Crystal  Symmetry  Method  Result
TiCo<sub>2</sub>Au  P4/mmm, no. 123  r²SCAN  EFG asymmetry (Ti) 0.00; principal component of the electric field gradient at the cobalt site -1.04 ×10²¹ V/m²
CaSc2Zn6  P6/mmm  r²SCAN  EFG asymmetry (Zn) 0.11; size of the Zn NMR quadrupolar coupling C<sub>Q</sub> 23.3 MHz; max. NQR freq. (Zn) 6.96 MHz
HfTiCu  I4mm, no. 107  r²SCAN  EFG asymmetry (Cu) 0.00; size of the Cu NMR quadrupolar coupling C<sub>Q</sub> 22.4 MHz; max. NQR freq. (Cu) 11.2 MHz
Zr2VZn  P4/mmm  r²SCAN  EFG asymmetry (Zn) 0.00; size of the Zn NMR quadrupolar coupling C<sub>Q</sub> 1.71 MHz; max. NQR freq. (Zn) 0.514 MHz
Sc2Ga3Al  P63/mmc  r²SCAN  EFG asymmetry (Al) 0.00; size of the Al NMR quadrupolar coupling C<sub>Q</sub> 6.37 MHz; max. NQR freq. (Al) 1.91 MHz
LaPd2Au4  I4/mmm  r²SCAN  EFG asymmetry (La) 0.00; principal component of the electric field gradient at the palladium site -3.77 ×10²¹ V/m²; EFG asymmetry (Pd) 0.00
SrPd<sub>4</sub>Si<sub>12</sub>  Im-3, no. 204  r²SCAN  EFG asymmetry (Si) 0.53
Ta2IrPd  P4/mmm  r²SCAN  EFG asymmetry (Ta) 0.00; principal component of the electric field gradient at the palladium site -4.09 ×10²¹ V/m²; EFG asymmetry (Pd) 0.00
Pt<sub>3</sub>B  Imm2, no. 44  r²SCAN  EFG asymmetry (B) 0.87; size of the B NMR quadrupolar coupling C<sub>Q</sub> 0.320 MHz; max. NQR freq. (B) 0.179 MHz
TaPt6Al  P4/mmm  r²SCAN  EFG asymmetry (Ta) 0.00; principal component of the electric field gradient at the aluminum site 0.16 ×10²¹ V/m²; EFG asymmetry (Al) 0.00
RhIr2Pt  P4mm  r²SCAN  EFG asymmetry (Rh) 0.00
BaLa<sub>2</sub>Ir  R3m, no. 160  r²SCAN  EFG asymmetry (Ba) 0.00
LiAgSnCl<sub>6</sub>  P-31c, no. 163  r²SCAN  EFG asymmetry (Cl) 0.43; size of the Cl NMR quadrupolar coupling C<sub>Q</sub> 34.6 MHz; max. NQR freq. (Cl) 17.8 MHz
Sr<sub>5</sub>Au<sub>2</sub>Ga  I4/mcm, no. 140  r²SCAN  EFG asymmetry (Ga) 0.00
BaAuTe<sub>2</sub>  I-42d, no. 122  r2SCAN+rVV10  EFG asymmetry (Ba) 0.00; size of the Ba NMR quadrupolar coupling C<sub>Q</sub> 1.74 MHz; max. NQR freq. (Ba) 0.872 MHz; principal component of the electric field gradient at the tellurium site 35.8 ×10²¹ V/m²; EFG asymmetry (Te) 0.50
tetragonal PrAu₂Si₂  #139  r²SCAN  EFG asymmetry (Si) 0.00
HfZrMoAu  P4mm, no. 99  r²SCAN  EFG asymmetry (Hf) 0.00; principal component of the electric field gradient at the zirconium site 3.34 ×10²¹ V/m²; EFG asymmetry (Zr) 0.00
Sc<sub>2</sub>ZrN<sub>2</sub>  R-3m, no. 166  r²SCAN  EFG asymmetry (N) 0.00; size of the N NMR quadrupolar coupling C<sub>Q</sub> 0.113 MHz; max. NQR freq. (N) 0.085 MHz
HfIrPd<sub>2</sub>  P4/mmm, no. 123  r²SCAN  EFG asymmetry (Hf) 0.00; principal component of the electric field gradient at the palladium site -5.47 ×10²¹ V/m²
Sr<sub>4</sub>In<sub>3</sub>Ge  Pmm2, no. 25  r²SCAN  EFG asymmetry (Ge) 0.96
CsNa<sub>4</sub>Au<sub>3</sub>F<sub>12</sub>  Im-3, no. 204  r²SCAN  EFG asymmetry (F) 0.11
Hf2RuAu  P4/mmm  r²SCAN  EFG asymmetry (Hf) 0.00; EFG asymmetry (Ru) 0.00
La<sub>2</sub>Pd<sub>6</sub>Au  P-3m1, no. 164  r²SCAN  EFG asymmetry (La) 0.00; principal component of the electric field gradient at the palladium site 10.4 ×10²¹ V/m²; EFG asymmetry (Pd) 1
LiTiTe<sub>2</sub>  P-3m1, no. 164  r²SCAN  EFG asymmetry (Te) 0.00
Ir<sub>3</sub>PdAl<sub>4</sub>  P4/mmm, no. 123  r²SCAN  EFG asymmetry (Pd) 0.00; size of the Pd NMR quadrupolar coupling C<sub>Q</sub> 5.47 MHz; max. NQR freq. (Pd) 1.64 MHz; principal component of the electric field gradient at the aluminum site -0.54 ×10²¹ V/m²; EFG asymmetry (Al) 0.95
LaAu<sub>4</sub>In<sub>2</sub>  I4/mmm, no. 139  r²SCAN  EFG asymmetry (La) 0.00; principal component of the electric field gradient at the indium site 0.73 ×10²¹ V/m²; EFG asymmetry (In) 0.00
TaPt6Zn  P4/mmm  r²SCAN  EFG asymmetry (Ta) 0.00; principal component of the electric field gradient at the zinc site 1.07 ×10²¹ V/m²; EFG asymmetry (Zn) 0.00